strained cells' stresses (r2SCAN+rVV10) run on stannite Cu2CdSiTe4 (space group I-42m, tetragonal) finished: longitudinal modulus M passed to AMSET = 88 GPa
strained cells' stresses (r2SCAN) run on CuGaGeTe4 (space group I-4) finished: longitudinal modulus M passed to AMSET = 67 GPa